1. C₂₆H₃₄Br₂N₂ (space group P1̄, no. 2): r²SCAN+rVV10 conduction-band effective mass at 15° from [101̄] 1.6 m_e, conduction-band effective mass at 15° from [101] 5.7 m_e
2. C₅H₄CuNS (space group C2/c, no. 15): r²SCAN+rVV10 electron m* (∥ b) 8.6 m_e, electron effective mass at 9° from the normal to the bc plane 8.9 m_e, electron effective mass at 9° from the c axis 16 m_e
3. RuCd₂Na₃O₆ (space group C2/m, no. 12): r²SCAN electron m* (∥ b) 1.2 m_e, me*[100] 3.5 m_e
4. Na2Cr2SnSe6 (space group C2/m): r²SCAN me* (4° from [100]) 0.88 m_e, electron m* (∥ b) 1.1 m_e, effective mass of electrons at an angle of 4° to the normal of the ab plane 4.7 m_e
5. MoCe₄O₁₀ (space group R3̄m, no. 166): r²SCAN+U conduction-band effective mass parallel to the ab plane 14 m_e
6. CuBaP (space group P6̄m2, no. 187): r²SCAN conduction-band effective mass parallel to the ab plane 1.1 m_e, electron effective mass along [001] 2.5 m_e
7. EuLi₂SiO₄ (space group I4̄2m, no. 121): r²SCAN conduction-band effective mass parallel to the ab plane 0.51 m_e, electron effective mass along [001] 0.56 m_e
8. CePbK₂S₄ (space group P2/m, no. 10): r²SCAN+rVV10 electron m* (∥ b) 6.3 m_e
9. LaMoO4 (space group C2/c): r²SCAN+U effective mass of electrons at an angle of 16° to the normal of the ab plane 0.90 m_e, electron m* (∥ b) 1.4 m_e, me* (16° from [100]) 2.3 m_e
10. SnMgCa (space group P2₁/m, no. 11): r²SCAN electron m* (∥ b) 0.087 m_e, conduction-band effective mass at 21° from [101̄] 0.89 m_e, conduction-band effective mass at 8° from [101] 1.0 m_e
11. SnAg₂SrF₈ (space group P2/m, no. 10): r²SCAN effective mass of electrons at an angle of 5° to the normal of the ab plane 0.52 m_e, electron m* (∥ b) 0.57 m_e, me* (5° from [100]) 0.61 m_e
12. C₁₅H₁₂N₆O₃Zn (space group P1̄, no. 2): r²SCAN+rVV10 electron effective mass at 3° from the c axis 4.7 m_e, me* (24° from [100]) 27 m_e
13. LaInAs₂O₈ (space group I4̄, no. 82): r²SCAN conduction-band effective mass parallel to the ab plane 0.34 m_e, electron effective mass along [001] 0.37 m_e
14. Ba₂Mn₂TiSi₂O₁₃P (space group P1̄, no. 2): r²SCAN+U me* (4° from [100]) 2.4 m_e, conduction-band effective mass at 5° to the b direction 3.1 m_e
15. C₁₆H₂₀S₂ (space group C222₁, no. 20): r²SCAN+rVV10 electron m* (∥ b) 1.9 m_e, me*[100] 4.4 m_e, electron effective mass along [001] 9.0 m_e
16. C16H14N4O3S (space group P-1): r²SCAN+rVV10 conduction-band effective mass along the [110] axis 2.6 m_e, conduction-band effective mass at 5° from [11̄0] 17 m_e
17. Ca₂Ge(PO₄)₂·2H₂O (space group P1̄, no. 2): r²SCAN me* (4° from [100]) 1.0 m_e, conduction-band effective mass at 12° from [111] 2.2 m_e, conduction-band effective mass at 8° from [011̄] 7.2 m_e
18. PbHCl₃ (space group P1̄, no. 2): r²SCAN+rVV10 conduction-band effective mass at 17° to the b direction 0.66 m_e, conduction-band effective mass at 17° from [101] 1.5 m_e, conduction-band effective mass at 25° from [111̄] 4.8 m_e
19. A-type La₂O₃: r²SCAN conduction-band effective mass parallel to the ab plane 2.1 m_e, electron effective mass along [001] 1.2 m_e
20. K3Li2PbF9 (space group P-3m1): r²SCAN conduction-band effective mass parallel to the ab plane 1.1 m_e, electron effective mass along [001] 2.2 m_e
21. ErDyRb₂Se₄ (space group P2/m, no. 10): r²SCAN+rVV10 electron m* (∥ b) 0.46 m_e, me* (3° from [100]) 0.47 m_e, effective mass of electrons at an angle of 3° to the normal of the ab plane 0.68 m_e
22. dibasic lead sulfate (Pb₃O₆S) (space group P2₁/m, no. 11): r²SCAN+rVV10 electron m* (∥ b) 0.73 m_e, effective mass of electrons at an angle of 17° to the normal of the ab plane 1.3 m_e, me* (17° from [100]) 4.1 m_e
23. IrMgSr₂O₆ (space group I4/m, no. 87): r²SCAN conduction-band effective mass parallel to the ab plane 0.65 m_e, electron effective mass along [001] 31 m_e
24. CuBa₃Sb₂O₉ (space group Cmc2₁, no. 36): r²SCAN electron m* (∥ b) 0.27 m_e, me*[100] 0.37 m_e, electron effective mass along [001] 0.51 m_e
25. CuTeSeCl (space group P2₁/c, no. 14): r²SCAN+rVV10 me* (13° from [100]) 5.2 m_e, electron effective mass perpendicular to that direction 0.73 m_e
26. Rb2IBr8 (space group P-1): r²SCAN+rVV10 conduction-band effective mass at 4° from [101] 3.1 m_e, conduction-band effective mass at 22° from [110] 35 m_e
27. CoCuYBaO₅ (space group P4mm, no. 99): r²SCAN+U conduction-band effective mass parallel to the ab plane 0.68 m_e
28. RaSr₂P₂O₈ (space group R3̄m, no. 166): r²SCAN conduction-band effective mass parallel to the ab plane 0.47 m_e, electron effective mass along [001] 0.50 m_e
29. C₈H₁₂O₄ (space group P1̄, no. 2): r²SCAN+rVV10 conduction-band effective mass at 13° from [011̄] 3.2 m_e, conduction-band effective mass at 15° from [011] 5.9 m_e, electron effective mass at 12° from the normal to the bc plane 20 m_e
30. V₂CeK₃O₈ (space group P3̄m1, no. 164): r²SCAN+U conduction-band effective mass parallel to the ab plane 1.6 m_e, electron effective mass along [001] 4.0 m_e
31. C6H8Cu2I2N2 (space group P-1): r²SCAN+rVV10 conduction-band effective mass at 22° from [101] 12 m_e, conduction-band effective mass at 6° from [101̄] 16 m_e, me* at 11° from the (010) plane normal 26 m_e
32. Ba₆As₂PN (space group P2₁/c, no. 14): r²SCAN+rVV10 electron m* (∥ b) 0.28 m_e, me* (14° from [100]) 0.32 m_e, effective mass of electrons at an angle of 14° to the normal of the ab plane 0.44 m_e